Calculated properties

[r²SCAN+rVV10] Rb2Na2BaBi2 in R-3m: field gradient Vzz (Rb) = -1.34 ×10²¹ V/m², field gradient's asymmetry (Rb) = 0.00, quadrupole coupling size (Rb) = 4.34 MHz, highest NQR line (Rb) = 2.17 MHz, field gradient Vzz (Na) = 0.92 ×10²¹ V/m², field gradient's asymmetry (Na) = 0.00